DFT results

Cs2TlVSe4 in Fddd by r²SCAN+rVV10 -> unit cell volume (64 atoms) 2426 Å³
Nb4Mo3Pt in Pmmm by DFT (LDA) -> conventional cell volume 128.8 Å³, number of atoms in the cell 8, volume per atom 16.10 Å³
orthorhombic Ca2Cu3O5 in Cmmm, orthorhombic by r²SCAN+U -> unit cell volume 235.6 Å³, number of atoms in the cell 20, volume per atom 11.78 Å³
trigonal In3Al5As8 in P3m1, trigonal by DFT (r2SCAN) -> unit cell volume 398.0 Å³, number of formula units Z 1
rock-salt CaTe in Fm-3m by rVV10 -> cell volume 262.5 Å³, number of formula units Z 4, volume per atom 32.81 Å³
BaLa3As3S in P-6m2 by PET-OMat-S (machine-learned potential) -> cell volume V (8 atoms) 281.8 Å³
tetragonal BaPb3Cu4Te8 in I4mm, tetragonal by MACE-MPA-0 (machine-learned potential) -> volume of the conventional unit cell (32 atoms) 983.9 Å³
orthorhombic SrLuNi2O5 in Pmma, orthorhombic by PBE+U -> volume of the conventional unit cell (Z = 2) 218.5 Å³, volume per atom 12.14 Å³
tetragonal Mg3BeN2O in P4/mmm, tetragonal by rVV10 -> cell volume V (Z = 1) 73.32 Å³
Zr17N18 in R-3m by DFT (r2SCAN) -> cell volume (hexagonal axes, 105 atoms) 1279 Å³
Cd2ZnSe3 in Imm2 by HSEsol -> unit cell volume (12 atoms) 311.2 Å³
tetragonal mercury gallium selenide (HgGa2Se4) in P-42m, tetragonal by HISS -> unit-cell volume 180.2 Å³, number of formula units Z 1, volume per atom 25.75 Å³